DFT results

r²SCAN run on Al1 As2 In3 P2 (#156) finished: unit cell volume = 205.3 Å³, number of formula units Z = 1
r²SCAN run on Heusler TiPd2Al finished: cell volume = 239.6 Å³, number of formula units Z = 4
rev-vdW-DF2 run on Pt2 S8 V1 Zr1 (#156) finished: unit cell volume (12 atoms) = 229.3 Å³, volume per atom = 19.11 Å³
r²SCAN run on C1 Nb2 Pt1 (#194) finished: unit-cell volume (Z = 2) = 114.6 Å³, volume per atom = 14.32 Å³
r²SCAN+rVV10 run on Ag4IBr2Cl (I-42m) finished: unit-cell volume = 477.1 Å³, number of formula units Z = 2, volume per atom = 29.82 Å³
HSE run on Bi1 Ca1 O3 (#148) finished: cell volume V (hexagonal axes, Z = 6) = 448.9 Å³, volume per atom = 14.96 Å³
PET-OMat-S (machine-learned potential) run on Ga1 In1 P2 (#59) finished: conventional cell volume = 153.5 Å³, number of formula units Z = 2, volume per atom = 19.19 Å³
r²SCAN run on As2 Rb2 Si1 (#72) finished: cell volume = 650.6 Å³, number of formula units Z = 4